Computed values

When Cr₄Al₁₁(0 0 1) (P1̄) (Cr-terminated, with Al beneath) is calculated with r2SCAN, the atom-projected moment m of the Cr atoms closest to the surface is 3.24 μB.
We ran HSE06 + spin-orbit coupling on 1T-PtS₂ (P3̄m1) and found that its intrinsic Seebeck coefficient at 600 K is -419 μV K⁻¹ and its intrinsic Seebeck coefficient at 900 K is -270 μV K⁻¹.
We ran r2SCAN+rVV10 on Fm-3m Al(111) on P63/mmc Al5C3N(0001) (remark: this method failed a lab check: work of separation) and found that its work per unit area to separate the interface into two free surfaces is 0.916 J/m^2.
We ran r2SCAN on Mg₄In₄Sn₅ (I4/m) and found that its formation energy from the elements is 0.00 eV per atom.
We ran r2SCAN on SrMgAgGe2 (I-4m2) and found that its V_zz at the Sr nucleus is 1.88 ×10²¹ V/m², its EFG asymmetry (Sr) is 0.00, its magnitude of the Sr quadrupole coupling constant is 13.8 MHz, its Sr NQR frequency ν_NQR (highest line) is 2.31 MHz, its V_zz at the Mg nucleus is -0.83 ×10²¹ V/m² and its EFG asymmetry (Mg) is 0.00.
We ran r2SCAN on CuZnF₆ (R3̄) (remark: may be too low, without LO-TO splitting) and found that its phonon cut-off frequency ν_max is 567 cm⁻¹.
We ran r2SCAN with HSE06 band edges on a Fe_{Sr} center in β-Sr₂SiO₄ (P2₁/c) (at (0.31, 0.16, 0.08), Wyckoff 4e, for the growth condition that minimizes the defect's E_f) and found that its formation energy E_f of the defect with charge 0 for a Fermi level at the top of the valence band is 1.49 eV, its formation energy E_f of the defect with charge -1 for a Fermi level at the top of the valence band is 5.68 eV, its formation energy E_f of the defect with charge -2 for a Fermi level at the top of the valence band is 11.56 eV and its formation energy E_f of the defect with charge -3 for a Fermi level at the top of the valence band is 18.05 eV.
When LaVSi (P4/nmm) is calculated with r2SCAN, the reflectivity for light of wavelength 450 nm is 47 %, the reflectivity for light of wavelength 550 nm is 45 %, the reflectivity for light of wavelength 633 nm is 50 % and the reflectivity for light of wavelength 650 nm is 51 %.